DFT results

Mn2Pd3 (Cmmm)
functional: DFT-r2SCAN
cell volume (Z = 4): 296.8 Å³

NbMoTe4 (C2/m)
functional: r2SCAN+rVV10
cell volume: 324.0 Å³
number of atoms in the cell: 12

SbAsTa2O8 (P1)
functional: MACE-MPA-0 (machine-learned potential)
unit cell volume: 165.3 Å³
number of atoms in the cell: 12

Ge2YGaTe5 (R3m)
functional: rev-vdW-DF2
volume of the unit cell (hexagonal axes): 791.2 Å³
number of atoms in the cell: 27
volume per atom: 29.30 Å³

RbLiPtF6 (P312)
functional: DFT-PBEsol
cell volume (Z = 1): 149.1 Å³

CaMg2NiO4 (P4/mmm)
functional: DFT-PBE
unit-cell volume (Z = 1): 86.08 Å³

Sb2TeSe2 (C2/m)
functional: rev-vdW-DF2
cell volume: 588.8 Å³
number of atoms in the cell: 20

Sm6O8(O2) (C2/m)
functional: DFT-r2SCAN
volume of the conventional unit cell (Z = 2): 463.0 Å³
volume per atom: 14.47 Å³

NaUS3 (P2_1/m)
functional: r2SCAN+rVV10
cell volume (Z = 2): 260.7 Å³

LiZrPdGa (I-4m2)
functional: r2SCAN+D3(BJ)-ATM
cell volume V (8 atoms): 123.8 Å³

Au3Cu2 (R-3m)
functional: DFT (LDA)
volume of the conventional unit cell (hexagonal axes, Z = 3): 220.0 Å³
volume per atom: 14.66 Å³

ScMg3 (I-43m)
functional: DFT-r2SCAN
unit cell volume: 743.0 Å³
number of formula units Z: 8

CuGaOS (P2_1/c)
functional: DFT-PBEsol
volume of the unit cell (16 atoms): 265.9 Å³

marcasite FeTe2 (Pnnm)
functional: DFT (LDA)
cell volume (6 atoms): 122.9 Å³

Mg2TeCl2 (C2/m)
functional: MACE-MPA-0+D3(BJ) (machine-learned potential)
unit cell volume (Z = 2): 238.0 Å³

β-GaS
functional: DFT (LDA)
volume of the unit cell (8 atoms): 166.7 Å³
volume per atom: 20.83 Å³

La6As5S (C2/m)
functional: r2SCAN+rVV10
unit cell volume: 689.5 Å³
number of atoms in the cell: 24

Fe2Co3Ge (P-3m1)
functional: r2SCAN+rVV10
cell volume V: 68.91 Å³
number of atoms in the cell: 6

CsFeI4 (Pnma)
functional: r2SCAN+U+rVV10
unit cell volume (24 atoms): 1095 Å³

Na2MgMn2O6 (R-3)
functional: r2SCAN+U
volume of the unit cell (hexagonal axes): 359.7 Å³
number of atoms in the cell: 33

Mo2Mn2FeB2 (Pmmn)
functional: DFT-r2SCAN
cell volume (14 atoms): 161.8 Å³

Ti2Pd3NiGe3 (Amm2)
functional: DFT-PBEsol
volume of the unit cell: 267.4 Å³
number of formula units Z: 2

Ag2HgSiTe4 (I-42m)
functional: r2SCAN+D3(BJ)
cell volume: 495.3 Å³
number of atoms in the cell: 16
volume per atom: 30.96 Å³

NbS (P-6m2)
functional: DFT-r2SCAN
unit-cell volume (2 atoms): 31.26 Å³